{"formula": "Na3Sr2TaO6", "sg": "C2/m", "xc": "r²SCAN + spin-orbit coupling", "SOC-induced valence-band spin splitting [meV]": 0.00, "coefficient α of the SOC-induced valence-band spin splitting [eV Å]": 0.00, "spin splitting of the conduction band [meV]": 0.00, "spin-splitting strength α in the conduction band [eV Å]": 0.00}
{"formula": "C7H12N2O6", "sg": "P21", "xc": "r²SCAN + spin-orbit coupling", "SOC-induced valence-band spin splitting [meV]": 0.00, "spin splitting of the conduction band [meV]": 0.00}